VCrAs2 in Pmc2_1 | r2SCAN | unit-cell volume: 131.0 Å³ | number of formula units Z: 2
SiGe4C in P3m1 | HSE06 | unit-cell volume: 112.1 Å³ | number of atoms in the cell: 6
Ag2HgSiS2Se2 in C2 | HSE06 | unit-cell volume (Z = 2): 386.9 Å³
BeGeAs2 in I-42d | PET-OMAD-S (machine-learned potential) | unit-cell volume (Z = 4): 313.7 Å³
Ba3SrZn3H14 in P31m | PBEsol | unit-cell volume (Z = 1): 275.2 Å³ | volume per atom: 13.11 Å³
MgCo6Ge3Si3 in P-6m2 | PET-OMat-S (machine-learned potential) | unit-cell volume (13 atoms): 162.8 Å³ | volume per atom: 12.53 Å³
Ba2FeTaO6 in P4/mmm | PBE (remark: not the ground state) | unit-cell volume: 137.6 Å³ | number of formula units Z: 1 | volume per atom: 13.76 Å³
K2PtCl6-type Rb2TeCl6 | r2SCAN | unit-cell volume: 1087 Å³ | number of formula units Z: 4 | volume per atom: 30.20 Å³
AgAu7CuSn2 in Cm | PBEsol | unit-cell volume: 400.4 Å³ | number of formula units Z: 2
rock-salt CsBr | LDA | unit-cell volume: 345.1 Å³ | number of formula units Z: 4
KMgAuSe2 in Cmme | r2SCAN+rVV10 | unit-cell volume: 530.2 Å³ | number of atoms in the cell: 20 | volume per atom: 26.51 Å³
L11 PtAg in R-3m | PBE | unit-cell volume (hexagonal axes): 98.41 Å³ | number of atoms in the cell: 6